Computed values

compound; space group; functional; remark; total spin moment per formula unit [μB]
cubic Pt-Cu-Bi compound PtCuBi; F-43m; r²SCAN+rVV10; -; 0.00
orthorhombic Ca-Mo-Au compound CaMo4Au2; Imma; r²SCAN; -; 0.00
tetragonal YCoSb2 (yttrium cobalt antimonide); P4/nmm; PBEsol+SOC; other calculations of this phase find no net moment; 0.87
YAl2B2; I4/mmm; r²SCAN; -; 0.00
monoclinic CsTa3Te3 (cesium tantalum telluride); P21/m; DFT-LDA; -; 0.00
monoclinic Li14N5 (lithium nitride); C2; r²SCAN; -; 1.00
orthorhombic Sr-Ca-Bi compound Sr3CaBi2; Ibam; r²SCAN+rVV10; -; 0.00
monoclinic B1 S3 Tl3; P21/m; GGA-PBE; -; 0.00
tetragonal Hg3BeTe4 (mercury beryllium telluride); I-42m; r²SCAN+rVV10; -; 0.00
Fe5Pt2Ni3; P4/mmm; r²SCAN; another spin order may be lower; 17.36
orthorhombic Cd3 Mn1 S3 Se1; Amm2; DFT-LDA; another spin order may be lower; 5.00
In2Fe2STe3; P3m1; PBEsol+SOC; another spin order may be lower; 4.77
tetragonal Zr2PdSb3 (zirconium palladium antimonide); P-4m2; DFT-LDA; -; 0.00
tetragonal Ac2AlTiO6 (actinium aluminum titanium oxide); I4/mmm; r²SCAN+U; -; 0.00
orthorhombic Lu2MgZrO6 (lutetium magnesium zirconium oxide); Cmc21; HSE; -; 0.00
L12 FeNi3; Pm-3m; GGA-PBEsol; -; 4.69